orthorhombic KNaSnS3 (Pnma) by r²SCAN -> total spin moment 0.00 μB/formula unit
tetragonal Y2MoO2 (I4/mmm) by HSE (remark: not the ground state) -> total spin moment 4.01 μB/formula unit
orthorhombic Ba2Sc2Se5 (Cmc21) by r²SCAN -> total spin moment 0.00 μB/formula unit
tetragonal Fe2Co2PtNi (P4/mmm) by TPSS (remark: another spin order may be lower) -> total spin moment 10.31 μB/formula unit
trigonal Sc9Al3N2 (P-3m1) by r²SCAN -> total spin moment 1.8 μB/formula unit
monoclinic CuSnO2 (C2/m) by LDA+U -> total spin moment 0.00 μB/formula unit
Cd3Pr (Fm-3m) by SCAN (remark: not the ground state) -> total spin moment 2.45 μB/formula unit
orthorhombic Ba2CuSn3 (Fmmm) by r²SCAN -> total spin moment 0.00 μB/formula unit